1. In3AlN2P2 (P3m1): PET-OMat-S (machine-learned potential) volume of the conventional unit cell 155.6 Å³, number of formula units Z 1
2. Mg$_3$Se$_2$Te (Cmc2$_1$): LDA volume of the conventional unit cell 674.5 Å³, number of atoms in the cell 24
3. Na$_4$O$_5$Te (P$\bar{1}$): PET-OMat-S+D3(BJ) (machine-learned potential) volume of the conventional unit cell 243.3 Å³, number of formula units Z 2
4. RbSr3ZnPAs2 (Pmm2): PBEsol+D3(BJ)+U volume of the conventional unit cell (Z = 1) 250.8 Å³, volume per atom 31.35 Å³
5. TiTa$_2$Mo intermetallic (F$\bar{4}$3m): MS0 volume of the conventional unit cell (16 atoms) 266.7 Å³
6. MnFeCoNi intermetallic (F$\bar{4}$3m): r2SCAN volume of the conventional unit cell 190.9 Å³, number of atoms in the cell 16
7. hafnium platinum silicide (HfPtSi) (Pnma): PET-OMat-S (machine-learned potential) volume of the conventional unit cell 194.4 Å³, number of formula units Z 4
8. Ir$_2$NbAl intermetallic (Fm$\bar{3}$m): PBE volume of the conventional unit cell (16 atoms) 247.8 Å³, volume per atom 15.49 Å³
9. Pt$_2$NiAgCu$_8$ intermetallic (P2/m): MACE-MPA-0 (machine-learned potential) volume of the conventional unit cell (Z = 1) 157.3 Å³, volume per atom 13.10 Å³
10. RbBa3As2H (Imm2): r2SCAN volume of the conventional unit cell (Z = 2) 459.1 Å³
11. c-Si: HSE06 volume of the conventional unit cell (8 atoms) 160.9 Å³, volume per atom 20.12 Å³
12. Mo$_3$Sb$_2$Te$_3$ (C2/m): r2SCAN+rVV10 volume of the conventional unit cell 891.5 Å³, number of atoms in the cell 32, volume per atom 27.86 Å³
13. RbCuF3 (P4/mbm): r2SCAN volume of the conventional unit cell (10 atoms) 141.9 Å³, volume per atom 14.19 Å³
14. CsCl-type BrTl (Pm$\bar{3}$m): PBE volume of the conventional unit cell (Z = 1) 66.18 Å³
15. HgPdAu$_6$ intermetallic (I4/mmm): BLYP volume of the conventional unit cell 311.0 Å³, number of formula units Z 2
16. lithium magnesium indium oxide (LiMgInO$_3$) (Imm2): PBEsol volume of the conventional unit cell (Z = 2) 123.0 Å³
17. barium aluminum titanium oxide (BaAl$_2$TiO$_6$) (R32): r2SCAN volume of the conventional unit cell (hexagonal axes, 30 atoms) 323.5 Å³
18. AgAu$_4$Sn intermetallic (F$\bar{4}$3m): r2SCAN volume of the conventional unit cell 474.3 Å³, number of formula units Z 4
19. Ru$_2$PtPd intermetallic (P4/mmm): PBEsol volume of the conventional unit cell 56.09 Å³, number of atoms in the cell 4, volume per atom 14.02 Å³
20. lead mercury sulfide (Pb$_2$HgS$_3$) (C2/m): r2SCAN+SOC volume of the conventional unit cell 309.9 Å³, number of formula units Z 2
21. C4N6 (Cmce): vdW-DF3-opt1 volume of the conventional unit cell (Z = 4) 518.2 Å³, volume per atom 12.96 Å³
22. NbMoAl$_6$ intermetallic (C2/m): PBEsol volume of the conventional unit cell (16 atoms) 244.1 Å³
23. wurtzite BeSe (P63mc): GFN1-xTB (tight binding) volume of the conventional unit cell 68.15 Å³, number of atoms in the cell 4
24. V$_2$Cu$_5$Pd intermetallic (P$\bar{4}$m2): r2SCAN volume of the conventional unit cell (8 atoms) 99.21 Å³
25. strontium tungsten oxide (Sr$_3$WO$_6$) (R$\bar{3}$): r2SCAN+rVV10 volume of the conventional unit cell (hexagonal axes, 60 atoms) 951.0 Å³
26. BaIn2 (P4/nmm): PBE+D3 volume of the conventional unit cell (Z = 2) 204.6 Å³, volume per atom 34.10 Å³
27. potassium lithium silver iodide (KLiAg$_2$I$_4$) (I222): PET-OMAD-S+D3(BJ) (machine-learned potential) volume of the conventional unit cell (16 atoms) 482.8 Å³
28. O$_6$RuTe$_2$ (P2$_1$/c): r2SCAN volume of the conventional unit cell 292.7 Å³, number of formula units Z 2, volume per atom 16.26 Å³
29. Cu2AlGaSe4 (I-4): HSE06 volume of the conventional unit cell 354.5 Å³, number of formula units Z 2
30. FeIr$_4$Mg$_3$ intermetallic (P4/mmm): r2SCAN volume of the conventional unit cell (8 atoms) 114.5 Å³
31. ScAuSn (P-62m): PBEsol volume of the conventional unit cell 185.8 Å³, number of formula units Z 3, volume per atom 20.65 Å³
32. calcium copper phosphide (Ca$_2$Cu$_6$P$_5$) (I4/mmm): CHGNet 0.3.0 (machine-learned potential) volume of the conventional unit cell (Z = 2) 395.1 Å³